alpha-manganese(II) molybdate | BEEF-vdW | unit cell volume (Z = 8): 717.1 Å³
Rb2Pt3S4 [Fmmm] | PBEsol | unit cell volume (36 atoms): 888.3 Å³
W3MoSe8 [P-6m2, No. 187] | GFN1-xTB (tight binding) | unit cell volume: 228.4 Å³ | number of atoms in the cell: 12
Ba2LaNb5O15 [P4/mbm, No. 127] | r2SCAN | unit cell volume (Z = 2): 631.6 Å³
SnSi7 [Cm, No. 8] | GFN1-xTB (tight binding) | cell volume: 368.1 Å³ | number of atoms in the cell: 16
CsNa2InCl6 [R3, No. 146] | r2SCAN+rVV10+SOC | cell volume V (hexagonal axes, Z = 3): 831.0 Å³
Hg3SnTe3S [Cm, No. 8] | PBEsol | unit cell volume: 846.2 Å³ | number of formula units Z: 4 | volume per atom: 26.44 Å³
Au5AgAl [P4/mmm] | r2SCAN | unit cell volume: 125.1 Å³ | number of formula units Z: 1
lead scandium tantalum oxide [P4/mmm, No. 123] | r2SCAN | volume of the unit cell (Z = 1): 134.9 Å³
GdPtCu2Zn2 [Cm, No. 8] | r2SCAN+rVV10 | volume of the conventional unit cell: 187.1 Å³ | number of atoms in the cell: 12
HoFe2Al [Pmma, No. 51] | r2SCAN | cell volume V (Z = 2): 136.0 Å³
Gd8Lu7VO24 [P-1, No. 2] | r2SCAN | cell volume (40 atoms): 538.4 Å³